- Bi2 Ca1 [Cmcm]: ab initio molecular dynamics (r2SCAN+rVV10, at a learned potential's melting point) heat of fusion by ab initio dynamics 43.2 kJ/mol, change of volume on melting 8.3 %, volume of the crystal at the calculated melting point, by ab initio dynamics 32.52 Å³ per atom, density of the melt at the calculated melting point, by ab initio dynamics 7.19 g/cm³, density of states at the Fermi level of the melt at the calculated melting point, by ab initio dynamics 0.46 per eV and atom
- Ge3 Ni1 Pr1 [Cmmm]: ab initio molecular dynamics (r2SCAN, at a learned potential's melting point) heat of fusion by ab initio dynamics 150.5 kJ/mol, change of volume on melting 8.9 %, volume of the crystal at the calculated melting point, by ab initio dynamics 20.05 Å³ per atom, density of the melt at the calculated melting point, by ab initio dynamics 6.35 g/cm³, mean diffusion coefficient of the melt's atoms at the calculated melting point, by ab initio dynamics 2.2 10⁻⁵ cm²/s, density of states at the Fermi level of the melt at the calculated melting point, by ab initio dynamics 0.51 per eV and atom
- Ca1 Ge1 Pt1 [P213], temperature: melting, phases: both: ab initio molecular dynamics (r2SCAN, at a learned potential's melting point) heat of fusion by ab initio dynamics 66.9 kJ/mol, change of volume on melting 0.60 %, density of the melt at the calculated melting point, by ab initio dynamics 7.21 g/cm³, mean diffusion coefficient of the melt's atoms at the calculated melting point, by ab initio dynamics 1.3 10⁻⁵ cm²/s, density of states at the Fermi level of the melt at the calculated melting point, by ab initio dynamics 0.43 per eV and atom, volume of the crystal at the calculated melting point, by ab initio dynamics 23.48 Å³ per atom
- In3 Na1 [Pnma], temperature: melting, phases: both: ab initio molecular dynamics (r2SCAN, at a learned potential's melting point) heat of fusion by ab initio dynamics 27.2 kJ/mol, change of volume on melting 2.3 %, density of the melt at the calculated melting point, by ab initio dynamics 5.25 g/cm³, density of states at the Fermi level of the melt at the calculated melting point, by ab initio dynamics 0.40 per eV and atom, volume of the crystal at the calculated melting point, by ab initio dynamics 28.40 Å³ per atom
- La8GaSb5 [I-4]: ab initio molecular dynamics (r2SCAN+rVV10, at a learned potential's melting point) heat of fusion by ab initio dynamics 386 kJ/mol, change of volume on melting 4.9 %, volume of the crystal at the calculated melting point, by ab initio dynamics 34.56 Å³ per atom, density of the melt at the calculated melting point, by ab initio dynamics 5.86 g/cm³, mean diffusion coefficient of the melt's atoms at the calculated melting point, by ab initio dynamics 1.7 10⁻⁵ cm²/s, density of states at the Fermi level of the melt at the calculated melting point, by ab initio dynamics 0.92 per eV and atom
- Ag2 Ca1 [Imma], temperature: melting, phases: both: ab initio molecular dynamics (r2SCAN+rVV10, at a learned potential's melting point) heat of fusion by ab initio dynamics 30.3 kJ/mol, change of volume on melting 2.0 %, density of the melt at the calculated melting point, by ab initio dynamics 5.82 g/cm³, mean diffusion coefficient of the melt's atoms at the calculated melting point, by ab initio dynamics 0.8 10⁻⁵ cm²/s, density of states at the Fermi level of the melt at the calculated melting point, by ab initio dynamics 0.43 per eV and atom, volume of the crystal at the calculated melting point, by ab initio dynamics 23.84 Å³ per atom
- Ag2 La1 Si2 [I4/mmm]: ab initio molecular dynamics (r2SCAN, at a learned potential's melting point) heat of fusion by ab initio dynamics 167.5 kJ/mol, change of volume on melting 10.9 %, volume of the crystal at the calculated melting point, by ab initio dynamics 21.38 Å³ per atom, density of the melt at the calculated melting point, by ab initio dynamics 5.75 g/cm³, mean diffusion coefficient of the melt's atoms at the calculated melting point, by ab initio dynamics 3.7 10⁻⁵ cm²/s, density of states at the Fermi level of the melt at the calculated melting point, by ab initio dynamics 0.45 per eV and atom
- Pd1 Sc1 Sn1 [P-62c]: ab initio molecular dynamics (r2SCAN, at a learned potential's melting point) heat of fusion by ab initio dynamics 75.6 kJ/mol, change of volume on melting 7.9 %, volume of the crystal at the calculated melting point, by ab initio dynamics 20.71 Å³ per atom, density of the melt at the calculated melting point, by ab initio dynamics 6.69 g/cm³, mean diffusion coefficient of the melt's atoms at the calculated melting point, by ab initio dynamics 1.5 10⁻⁵ cm²/s, density of states at the Fermi level of the melt at the calculated melting point, by ab initio dynamics 0.58 per eV and atom